{"formula": "B6Co2La5", "sg": "No. 166", "xc": "r²SCAN", "remark": "metallic, and in good metals electrons carry most of the heat", "K/μ": 1.30, "longitudinal wave velocity [km/s]": 4.78, "speed of sound (transverse waves) [km/s]": 2.95, "average sound speed v_avg [km/s]": 3.25, "TD [K]": 376, "amorphous limit of the lattice thermal conductivity [W/mK]": 0.90}
{"formula": "As4NiPd3Zr3", "sg": "No. 6", "xc": "r²SCAN", "remark": "metallic, and in good metals electrons carry most of the heat", "K/μ": 2.32, "longitudinal wave velocity [km/s]": 5.15, "speed of sound (transverse waves) [km/s]": 2.69, "average sound speed v_avg [km/s]": 3.01, "TD [K]": 344, "amorphous limit of the lattice thermal conductivity [W/mK]": 0.86}
{"formula": "Fe2TaTi", "sg": "No. 225", "xc": "r²SCAN", "remark": "metallic, and in good metals electrons carry most of the heat", "K/μ": 1.86, "longitudinal wave velocity [km/s]": 5.32, "speed of sound (transverse waves) [km/s]": 2.98, "average sound speed v_avg [km/s]": 3.32, "TD [K]": 412, "amorphous limit of the lattice thermal conductivity [W/mK]": 1.1}
{"formula": "Ir4Ru", "sg": "No. 87", "xc": "r²SCAN", "remark": "metallic, and in good metals electrons carry most of the heat", "K/μ": 1.51, "longitudinal wave velocity [km/s]": 5.84, "speed of sound (transverse waves) [km/s]": 3.46, "average sound speed v_avg [km/s]": 3.83, "TD [K]": 473, "amorphous limit of the lattice thermal conductivity [W/mK]": 1.2}
{"formula": "Al7Mg5O16", "sg": "No. 10", "xc": "r²SCAN", "remark": "metallic, and in good metals electrons carry most of the heat", "K/μ": 2.13, "longitudinal wave velocity [km/s]": 9.35, "speed of sound (transverse waves) [km/s]": 5.02, "average sound speed v_avg [km/s]": 5.61, "TD [K]": 785, "amorphous limit of the lattice thermal conductivity [W/mK]": 2.4}
{"formula": "Ga4Pd3RhSr2", "sg": "No. 115", "xc": "r²SCAN", "remark": "metallic, and in good metals electrons carry most of the heat", "K/μ": 3.16, "longitudinal wave velocity [km/s]": 4.19, "speed of sound (transverse waves) [km/s]": 1.98, "average sound speed v_avg [km/s]": 2.23, "TD [K]": 246, "amorphous limit of the lattice thermal conductivity [W/mK]": 0.62}
{"formula": "YMgCuZn", "sg": "F-43m", "xc": "r²SCAN", "remark": "metallic, and in good metals electrons carry most of the heat", "K/μ": 1.98, "longitudinal wave velocity [km/s]": 4.72, "speed of sound (transverse waves) [km/s]": 2.59, "average sound speed v_avg [km/s]": 2.89, "TD [K]": 324, "amorphous limit of the lattice thermal conductivity [W/mK]": 0.78}
{"formula": "BaFGeIn", "sg": "No. 129", "xc": "r2SCAN+rVV10", "remark": "metallic, and in good metals electrons carry most of the heat", "K/μ": 2.02, "longitudinal wave velocity [km/s]": 3.64, "speed of sound (transverse waves) [km/s]": 1.99, "average sound speed v_avg [km/s]": 2.22, "TD [K]": 230, "amorphous limit of the lattice thermal conductivity [W/mK]": 0.51}
{"formula": "Ca2InY", "sg": "No. 99", "xc": "r²SCAN", "remark": "metallic, and in good metals electrons carry most of the heat", "K/μ": 1.66, "longitudinal wave velocity [km/s]": 3.89, "speed of sound (transverse waves) [km/s]": 2.25, "average sound speed v_avg [km/s]": 2.50, "TD [K]": 230, "amorphous limit of the lattice thermal conductivity [W/mK]": 0.45}
{"formula": "AgCaS3Sc", "sg": "No. 11", "xc": "r²SCAN", "K/μ": 2.06, "longitudinal wave velocity [km/s]": 5.08, "speed of sound (transverse waves) [km/s]": 2.75, "average sound speed v_avg [km/s]": 3.07, "TD [K]": 334, "amorphous limit of the lattice thermal conductivity [W/mK]": 0.79}
{"formula": "F6RuSr", "sg": "No. 5", "xc": "r²SCAN", "K/μ": 2.40, "longitudinal wave velocity [km/s]": 4.05, "speed of sound (transverse waves) [km/s]": 2.09, "average sound speed v_avg [km/s]": 2.34, "TD [K]": 279, "amorphous limit of the lattice thermal conductivity [W/mK]": 0.73}
{"formula": "VMo5Si2", "sg": "P-4m2", "xc": "r²SCAN", "remark": "metallic, and in good metals electrons carry most of the heat", "K/μ": 1.80, "longitudinal wave velocity [km/s]": 7.24, "speed of sound (transverse waves) [km/s]": 4.09, "average sound speed v_avg [km/s]": 4.55, "TD [K]": 559, "amorphous limit of the lattice thermal conductivity [W/mK]": 1.5}